First-principles data

Task: estimate the r2SCAN+U+rVV10 result for KPbCoCl5 (C2/c, #15).
Answer: unit cell volume (32 atoms) 960.6 Å³

Task: estimate the r2SCAN result for Zr3Ti2VPd2 (C2, #5).
Answer: unit cell volume (Z = 2) 285.6 Å³